DFT results

PBE+D3(BJ) run on Ba2CaSnH8 (P4mm, tetragonal) finished: unit-cell volume = 174.1 Å³, number of formula units Z = 1, volume per atom = 14.50 Å³
r²SCAN+rVV10 run on Mg2Pd2GeTe (P-4m2) finished: unit-cell volume = 117.8 Å³, number of formula units Z = 1
r²SCAN+rVV10 run on RbSnCl3 (Pnma, orthorhombic) finished: unit-cell volume (Z = 4) = 579.8 Å³
r²SCANh run on tetragonal LiMnO2 (I4_1/amd, tetragonal) finished: unit-cell volume = 291.5 Å³, number of atoms in the cell = 32, volume per atom = 9.110 Å³
PET-OMAD-S (machine-learned potential) run on BeMgSi2As4 (I-42m, tetragonal) finished: unit-cell volume (16 atoms) = 335.0 Å³
SevenNet-l3i5 (machine-learned potential) run on HfRuFeGa (F-43m) finished: unit-cell volume = 235.1 Å³, number of atoms in the cell = 16
PBEsol run on Hf2Ta3Pt (R-3m, rhombohedral) finished: unit-cell volume (hexagonal axes) = 337.0 Å³, number of atoms in the cell = 18
r²SCAN run on Ba2CaTaS6 (C2/m) finished: unit-cell volume (20 atoms) = 517.8 Å³, volume per atom = 25.89 Å³